DFT results

crystal, symmetry, method, "E_ad (intact NH3, r2SCAN) [eV]"
HfCrSi (210), Pnma, r2SCAN, -1.32